DFT results

K₂Sn₂BiAs (space group Pmn2₁) | r2SCAN with spin-orbit coupling | Rashba coupling strength α_R at the bottom of the conduction band in r2SCAN: 1.92 eV Å | uniaxial spin fraction at the CB edge (r2SCAN): 77 % | overall weight of one spin axis in the CB-edge spin texture with the r2SCAN meta-GGA: 76 % | valence-band-edge valley splitting calculated with r²SCAN: 0.000 meV
Hg₃BrF₅ (space group Cm) | r2SCAN with spin-orbit coupling | Rashba coupling strength α_R at the bottom of the conduction band in r2SCAN: 0.14 eV Å | uniaxial spin fraction at the CB edge (r2SCAN): 66 % | overall weight of one spin axis in the CB-edge spin texture with the r2SCAN meta-GGA: 65 % | valence-band-edge valley splitting calculated with r²SCAN: 0.000 meV